Simulation summary

Within r2SCAN+rVV10, Ge1 Pd1 Se1 (Pca2<sub>1</sub>, No. 29) is found to have a ρ<sub>calc</sub> of 7.72 g/cc, an energy relative to competing phases of -32 meV per atom, a cohesive energy (E<sub>coh</sub>) of 4.19 eV atom⁻¹ and a DOS at the Fermi level of 0.02 per eV per atom.